{"formula": "tetragonal V2Mn", "sg": "I4/mmm", "xc": "RPA@r2SCAN", "ΔE_f [eV/atom]": -0.2}
{"formula": "monoclinic SiC3", "sg": "C2/m", "xc": "DFT-r2SCAN", "ΔE_f [eV/atom]": 0.7}
{"formula": "monoclinic Sm2Mn3Sb4S12", "sg": "C2/m", "xc": "vdW-DF-cx", "ΔE_f [eV/atom]": -0.9}
{"formula": "Cu8Ti15TaO40", "sg": "P1", "xc": "DFT-HSE06", "ΔE_f [eV/atom]": -2.5}
{"formula": "orthorhombic Ni2CoAl3", "sg": "Cmmm", "xc": "RPA@r2SCAN", "ΔE_f [eV/atom]": -0.6}
{"formula": "Ti4B4CO", "sg": "R3m", "xc": "DFT-r2SCAN", "ΔE_f [eV/atom]": -1.4}
{"formula": "monoclinic Y3Al2S6", "sg": "C2/m", "xc": "DFT (LDA)", "remark": "doubtful: it includes the strain energy of another functional's geometry", "ΔE_f [eV/atom]": -1.7}
{"formula": "monoclinic Na3FeO3", "sg": "P2_1/c", "xc": "r2SCAN+U", "ΔE_f [eV/atom]": -1.7}
{"formula": "monoclinic InGaAl2Sb4", "sg": "Cm", "xc": "DFT (LDA)", "remark": "doubtful: it includes the strain energy of another functional's geometry", "ΔE_f [eV/atom]": -0.1}
{"formula": "trigonal Pt3SSe2Te3", "sg": "P3m1", "xc": "r2SCAN+rVV10", "ΔE_f [eV/atom]": -0.4}
{"formula": "orthorhombic silyl chloride (SiH3Cl)", "sg": "Cmc2_1", "xc": "DFT (LDA)", "remark": "doubtful: it includes the strain energy of another functional's geometry", "ΔE_f [eV/atom]": -0.4}
{"formula": "LiTlSiF6", "sg": "P312", "xc": "DFT-r2SCAN", "ΔE_f [eV/atom]": -3.1}
{"formula": "tetragonal La3Cu2O7", "sg": "I4/mmm", "xc": "DFT-PBEsol", "ΔE_f [eV/atom]": -2.4}
{"formula": "orthorhombic Y6Co2Au", "sg": "Immm", "xc": "DFT-r2SCAN", "ΔE_f [eV/atom]": -0.2}
{"formula": "orthorhombic InBiO4", "sg": "Cmcm", "xc": "DFT-r2SCAN", "ΔE_f [eV/atom]": -1.1}
{"formula": "monoclinic lead(II) metasilicate (PbSiO3)", "sg": "P2/c", "xc": "DFT-HSE06", "ΔE_f [eV/atom]": -2.2, "measured": "formation enthalpy = -1144.9 kJ/mol (alamosite, 298.15 K)"}
{"formula": "rhombohedral CaLaPS", "sg": "R3m", "xc": "r2SCAN+rVV10", "ΔE_f [eV/atom]": -2.1}
{"formula": "orthorhombic ordered In0.5Al0.5Cl2", "sg": "P2_12_12_1", "xc": "DFT-r2SCAN", "ΔE_f [eV/atom]": -1.6}
{"formula": "Zn3SnSi2O9", "sg": "C2", "xc": "PBEsol+D3", "remark": "doubtful: it includes the strain energy of another functional's geometry", "ΔE_f [eV/atom]": -2.0}
{"formula": "rhombohedral PtNi2Ge4", "sg": "R-3m", "xc": "r2SCAN+rVV10", "ΔE_f [eV/atom]": -0.3}
{"formula": "monoclinic C8H18N2O4", "sg": "C2/m", "xc": "r2SCAN+rVV10", "ΔE_f [eV/atom]": -0.4}
{"formula": "hexagonal Lu3PdAl3Ge2", "sg": "P-62m", "xc": "r2SCAN+rVV10", "ΔE_f [eV/atom]": -0.9}
{"formula": "InGaAlBN4", "sg": "I-4", "xc": "optB88-vdW", "remark": "doubtful: it includes the strain energy of another functional's geometry", "ΔE_f [eV/atom]": -0.8}
{"formula": "Tl2Al2SeS3", "sg": "C2/m", "xc": "vdW-DF3-opt2", "remark": "doubtful: it includes the strain energy of another functional's geometry", "ΔE_f [eV/atom]": -0.9}
{"formula": "BaSm2ZnO5", "sg": "Pnma", "xc": "DFT-PBEsol", "ΔE_f [eV/atom]": -2.9}
{"formula": "orthorhombic ordered Cd0.6Hg0.4S", "sg": "Imm2", "xc": "PET-OMAD-S (machine-learned potential)", "ΔE_f [eV/atom]": -0.5}
{"formula": "orthorhombic ScWFe", "sg": "Imma", "xc": "DFT-r2SCAN", "remark": "doubtful: it includes the strain energy of another functional's geometry", "ΔE_f [eV/atom]": 0.1}
{"formula": "orthorhombic RbBa2TaO5", "sg": "Immm", "xc": "DFT-HSE06", "ΔE_f [eV/atom]": -2.7}
{"formula": "triclinic BiNiCrO5", "sg": "P-1", "xc": "r2SCAN+U", "ΔE_f [eV/atom]": -1.5}
{"formula": "tetragonal Sr2Cu3ZnSb4", "sg": "P-4m2", "xc": "DFT-r2SCAN", "ΔE_f [eV/atom]": -0.5}
{"formula": "orthorhombic Y3Ag4Sn4", "sg": "Immm", "xc": "DFT-r2SCAN", "ΔE_f [eV/atom]": -0.5}
{"formula": "triclinic C22H26CdN8O6", "sg": "P-1", "xc": "r2SCAN+rVV10", "ΔE_f [eV/atom]": -0.2}